We ran r²SCAN on PdSrTe (I4_1md, tetragonal) and found that its volume of the unit cell (12 atoms) is 327.2 Å³ and its volume per atom is 27.27 Å³.
When Nb3Sb (Pm-3n, cubic) is calculated with r²SCAN, the volume of the unit cell is 147.3 Å³, the number of atoms in the cell is 8 and the volume per atom is 18.41 Å³.
When O24Pb8SnZr7 (Pm-3m, cubic) is calculated with r2SCANh, the volume of the unit cell (Z = 1) is 567.2 Å³.
We ran r2SCAN+D3(BJ) on Br2CsF2Rb (I4mm, tetragonal) and found that its volume of the unit cell is 340.0 Å³ and its number of formula units Z is 2.
We ran PET-OMat-S (machine-learned potential) on SnSiGe2 (Cm) and found that its volume of the unit cell is 620.8 Å³, its number of atoms in the cell is 24 and its volume per atom is 25.87 Å³.
We ran GGA-PBE on CoFeSiV (F-43m, cubic) and found that its volume of the unit cell is 180.3 Å³, its number of formula units Z is 4 and its volume per atom is 11.27 Å³.
When PtTi2O6 (Pbcn) is calculated with r²SCAN, the volume of the unit cell is 375.8 Å³, the number of atoms in the cell is 36 and the volume per atom is 10.44 Å³.
We ran GGA-PBEsol on AgCu8In3 (R3m, rhombohedral) and found that its volume of the unit cell (hexagonal axes, 36 atoms) is 506.9 Å³ and its volume per atom is 14.08 Å³.
We ran PBE+D3(BJ) on stibioclaudetite (AsO3Sb) and found that its volume of the unit cell (20 atoms) is 318.1 Å³.
When PdSiZr (Pnma, orthorhombic) is calculated with MS0, the volume of the unit cell is 194.9 Å³ and the number of atoms in the cell is 12.
When KLaO6Ti2 (P4/mmm, tetragonal) is calculated with GGA-PBEsol, the volume of the unit cell is 117.5 Å³ and the number of formula units Z is 1.
We ran GGA-PBEsol on Ba2IrO6Pt (Fm-3m, cubic) and found that its volume of the unit cell is 529.3 Å³, its number of formula units Z is 4 and its volume per atom is 13.23 Å³.